Calculated properties

When defect chalcopyrite Ga2HgSe4 is calculated with r2SCAN+rVV10, the electron effective mass is 0.15 electron masses.
When GaIn3BN5 (R3m) is calculated with r2SCAN, the electron effective mass is 0.08 electron masses.
When PbSn3Ca2Te6 (C2) is calculated with PBEsol (remark: doubtful: it relaxed to a cell whose proportions differ from the given one's by over 8%), the electron effective mass is 0.13 electron masses.
We ran r2SCAN+D3(BJ) on GaInTeS (R3m) (Cm-ordered, unlike-pair fraction 100%) and found that its electron effective mass is 0.16 electron masses.
When C21H44LiN3Si2 (P1) is calculated with r2SCAN+rVV10, the electron effective mass is 1.10 electron masses.
We ran r2SCAN+rVV10 on PdSBr2 (P-1) and found that its electron effective mass is 1.00 electron masses.
We ran r2SCAN+rVV10 on C18H28Br2O2 (P-1) and found that its electron effective mass is 7.50 electron masses.
We ran r2SCAN on AgNaKF6 (C2) and found that its electron effective mass is 39.00 electron masses.
We ran WC on stishovite (SiO2) (P42/mnm) and found that its electron effective mass is 0.44 electron masses. Experiment gives SiO2 (amorphous) an electron mass of 0.5 m_e (film, tunnelling effective mass, thermally grown thin oxide, Fowler-Nordheim tunnelling).
We ran PBEsol on RbHSe (P21/m) and found that its electron effective mass is 0.32 electron masses.
When WUK2O6 (I4/mmm) is calculated with r2SCAN+U, the electron effective mass is 2.60 electron masses.
We ran r2SCAN+rVV10 on Sc2I3Br (C2/m) and found that its electron effective mass is 2.10 electron masses.
We ran PBEsol on Sc3RbK2Se6 (Cm) (remark: doubtful) and found that its electron effective mass is 0.73 electron masses.
We ran r2SCAN+rVV10 on Tl3GeTe3 (P-1) and found that its electron effective mass is 0.42 electron masses.
When C7H13N3O3 (P21) is calculated with r2SCAN+rVV10, the electron effective mass is 2.80 electron masses.
We ran HSE06 on GaInCuNaTe4 (I-4) and found that its electron effective mass is 0.13 electron masses.
We ran PBEsol on SrHfSe3 (I4/mcm) and found that its electron effective mass is 0.29 electron masses.
We ran PBEsol on SiS2 (C2/m) (remark: doubtful) and found that its electron effective mass is 0.39 electron masses.
When spinel ZnY2Se4 is calculated with r2SCAN+rVV10, the electron effective mass is 0.22 electron masses.
When Sc2Ba3S6 (I4/mmm) is calculated with r2SCAN+rVV10, the electron effective mass is 0.99 electron masses.
We ran r2SCAN+rVV10 on InNa3S3 (C2/c) and found that its electron effective mass is 0.32 electron masses.
When BaAl2(CO3)2(OH)4·3H2O (P-1) is calculated with r2SCAN+rVV10, the electron effective mass is 0.70 electron masses.
When LaSnO2Br (I4mm) is calculated with revTPSS, the electron effective mass is 0.46 electron masses.
When Cd4HgS5 (R3m) is calculated with r2SCAN+rVV10, the electron effective mass is 0.13 electron masses.